Simulation summary

We ran r2SCAN+rVV10 on 121Sb Mössbauer spectroscopy of Fr3Cu3Sb2 (R-3m) and found that its Sb IS vs. InSb is 1.29 mm/s, its Sb Mössbauer quadrupole coupling constant e²qQ is -0.04 mm/s, its Vzz at the Sb nucleus is 0.08 ×10²¹ V/m² and its Sb-site field-gradient asymmetry parameter is 0.00. When 121Sb Mössbauer spectroscopy of CoPt5Sb (P4/mmm) is calculated with r2SCAN, the Sb IS vs. InSb is 2.40 mm/s, the Sb Mössbauer quadrupole coupling constant e²qQ is 1.42 mm/s, the Vzz at the Sb nucleus is -3.24 ×10²¹ V/m² and the Sb-site field-gradient asymmetry parameter is 0.09.